First-principles data

Ba1 Hg1 I4 [I4_1/amd]
functional: r2SCAN+rVV10
average QTAIM charge of Ba: 1.52 e
average QTAIM charge of Hg: 0.48 e
average QTAIM charge of I: -0.50 e

Ag1 Al2 Mn1 [P4/mmm]
functional: r2SCAN meta-GGA
average volume per atom: 15.0 Å³/atom

a-Ta0.2857O0.7143, Re_Ta defect, arithmetic mean over sites
functional: HSE06 hybrid DFT
remark: this method failed its lab check; a learned potential made the glass
effective Hubbard U in charge state +1: 0.48 eV
effective Hubbard U in charge state 0: 0.68 eV
effective Hubbard U in charge state -1: 0.75 eV

Ag1 N1 O3 [R3c], Co_Ag defect
functional: r2SCAN with HSE06 band edges
remark: further charges may be stable
(2+/1+) charge transition level above the VBM: 0.30 eV
(2+/1+) charge transition level below the CBM: 3.28 eV
(1+/0) charge transition level above the VBM: 2.48 eV
(1+/0) charge transition level below the CBM: 1.10 eV